Calculated properties

When K$_{3}$(B$_{12}$H$_{12}$)I (R-3m) is calculated with r²SCAN shifted to the HSE06 gap, the zero-frequency electronic refractive index is 1.78, the high-frequency dielectric constant is 3.18, the real refractive index (589 nm) is 1.81, the optical anisotropy Δn in the long-wavelength limit is 0.009, the birefringence Δn at 589 nm is 0.010 and the Abbe coefficient is 38. When Mg$_{14}$AlSb (P-6m2) is calculated with DFT (r2SCAN), the average Bader volume per Mg atom is 12.6 Å^3, the average Bader volume per Al atom is 54.2 Å^3 and the average Bader volume per Sb atom is 50.7 Å^3. We ran r²SCAN+rVV10 on Li2Sn3Br8 (C2/m) and found that its n-type DOS effective mass is 0.66 mₑ, its effective density of states at the conduction band edge at 300 K is 1.4e+19 cm⁻³, its energy separation to the next conduction band is 0.59 eV, its hole effective mass m$_{h}$* is 1.4 mₑ, its valence-band density-of-states effective mass is 2.3 mₑ and its effective DOS N$_{v}$ (T = 300 K) is 8.5e+19 cm⁻³. When Ni$_{3}$Si$_{4}$(10-11) surface (R-3m) (d$_{slab}$ = 9.3 Å) is calculated with BLYP (remark: doubtful: it includes the strain energy of another functional's geometry), the surface energy σ is 1.14 J/m^2. We ran DFT (r2SCAN) on Sc$_{6}$Ni$_{7}$Zn$_{16}$ (Fm-3m) and found that its average Bader volume per Sc atom is 12.6 Å^3, its average Bader volume per Ni atom is 15.0 Å^3 and its average Bader volume per Zn atom is 15.1 Å^3. When Eu(OH)I (C2/m) is calculated with DFT (r2SCAN), the E_above_hull is 0.0 meV/atom, the crystal binding energy relative to isolated atoms is 4.14 eV atom⁻¹, the calculated density is 5.31 g/cc and the formation energy E$_{f}$ calculated with spin–orbit coupling (SOC) is -1.972 eV atom⁻¹. We ran DFT (r2SCAN) on Pd$_{5}$CuZn$_{2}$ (Pbam) and found that its size of the Zn NMR quadrupolar coupling C$_{Q}$ is 3.34 MHz and its highest pure quadrupole resonance frequency of zinc is 1.00 MHz. We ran r²SCAN+rVV10 on Pb$_{2}$AuI$_{7}$ (P-1) and found that its number of electrons in occupied 6s states per Pb atom is 2.0, its centre of gravity of the occupied Pb 6s states with respect to the top of the valence band is -7.05 eV, its number of electrons in occupied 6p states per Pb atom is 1.6, its number of electrons in occupied 5d states per Au atom is 9.4, its centre of gravity of the occupied Au 5d states with respect to the top of the valence band is -4.03 eV and its number of electrons in occupied 5p states per I atom is 5.2.